First-principles data

Within DFT (r2SCAN), Mn2As3 (space group C2/m, #12) is found to have an energy above hull of 65 meV/atom, a cohesive energy of 3.31 eV/atom, a states at Fermi level of 0.27 per eV per atom, an unenhanced Sommerfeld coefficient of 3.20 mJ/(mol K²) and a density of 6.03 g/cm³.

Within DFT (r2SCAN), Zr3Co3Ge3H2 (space group P-62m, #189) is found to have an energy above hull of 14 meV/atom, a cohesive energy of 4.90 eV/atom, a states at Fermi level of 0.43 per eV per atom, an unenhanced Sommerfeld coefficient of 11.2 mJ/(mol K²) and a density of 7.86 g/cm³.